Simulation summary

| Compound | Symmetry | System | Theory | Result |
|---|---|---|---|---|
| Cu1 Ga3 O6 | Cm | - | DFT-r2SCAN | crystal density 5.87 g/cc; formation energy ΔE_cp relative to the most competing phases 42 meV per atom; cohesive energy E_c 4.62 eV per atom |
| Mg2SnSiAs4 | I-4 | As vacancy | r2SCAN+rVV10 with HSE06 band edges | 300 K emission peak width (FWHM) for capture of a VBM hole by the -1 charge state 0.31 eV |
| Li5NbO5 | C2/m | (010) surface, ending in Li5NbO5 over Li5NbO5, from the bulk band edges | DFT-r2SCAN | surface electron affinity 2.17 eV |
| Ca2 Pd3 Y1 | Cmmm | - | DFT-r2SCAN | (ρλ)_max (worst transport axis) 16.0 ×10⁻¹⁶ Ω m² |